Calculated properties

## Sr2PtH4 in I4/mmm
rSCAN results
unit-cell volume: 205.3 Å³
number of atoms in the cell: 14

## CsHSe3 in P21
PBE0 results
cell volume V: 337.4 Å³
number of formula units Z: 2

## AuZn2AlTe4 in I-42m
PET-OMat-S (machine-learned potential) results
volume of the unit cell: 483.1 Å³
number of atoms in the cell: 16

## LuInF6 in Fm-3m
PBE0 results
unit-cell volume (32 atoms): 597.4 Å³

## CuGeAs in F-43m
DFT (LDA) results
unit-cell volume: 201.5 Å³
number of atoms in the cell: 12
volume per atom: 16.80 Å³

## Sc3CO2 in I4/mmm
DFT (r2SCAN) results
cell volume (Z = 2): 139.1 Å³
volume per atom: 11.59 Å³

## Hf5Si3 in P63/mcm
DFT (r2SCAN) results
unit-cell volume: 293.4 Å³
number of atoms in the cell: 16
volume per atom: 18.34 Å³

## Ca2Mo3O8 in P-1
r2SCAN+U results
unit-cell volume: 174.6 Å³
number of formula units Z: 1

## Sr5V3O13 in P-3
r2SCAN+U results
conventional cell volume: 639.2 Å³
number of atoms in the cell: 42

## Ba2TiSiO6 in Fm-3m
MACE-MPA-0+D3(BJ) (machine-learned potential) results
conventional cell volume (40 atoms): 473.4 Å³

## RbAuTe in Pmma
r2SCANh results
unit cell volume: 222.5 Å³
number of atoms in the cell: 6

## BeMg4Se3Te2 in Imm2
DFT (r2SCAN) results
unit cell volume (Z = 2): 539.8 Å³

## SrPbBaBN3 in I4/mmm
vdW-DF3-opt1 results
unit-cell volume (28 atoms): 521.9 Å³

## Ni3Sn-type LaAl3
optB88-vdW results
unit-cell volume: 179.9 Å³
number of formula units Z: 2
volume per atom: 22.49 Å³

## Y4PSe3 in I4/mmm
DFT (r2SCAN) results
unit cell volume: 378.7 Å³
number of formula units Z: 2

## BiSbS3 in C2/m
PET-OMat-S+D3(BJ) (machine-learned potential) results
unit cell volume: 480.5 Å³
number of formula units Z: 4

## BaBiCuF7 in Pc
DFT (r2SCAN) results
unit cell volume (40 atoms): 572.0 Å³

## CdBeS2 in Pna2_1
HSE06+D3 results
unit cell volume: 293.3 Å³
number of formula units Z: 4

## CsNbO3 in R3m
PET-OMat-S (machine-learned potential) results
unit cell volume (hexagonal axes, 15 atoms): 242.2 Å³

## Ba3B2Te6 in R-3c
hybrid DFT (HSE06) results
unit-cell volume (hexagonal axes): 2478 Å³
number of atoms in the cell: 66

## chalcostibite CuSbS2 in Pnma
DFT (PBE) results
volume of the conventional unit cell: 341.1 Å³
number of formula units Z: 4

## Fe2IrTcO8 in P2
DFT (r2SCAN) results
unit cell volume (12 atoms): 124.4 Å³

## C20H24CdCl2N8 in P-1
r2SCAN+rVV10 results
cell volume (55 atoms): 555.0 Å³

## K2CaH2Cl2 in P4/mmm
DFT (LDA) results
unit cell volume (Z = 1): 166.4 Å³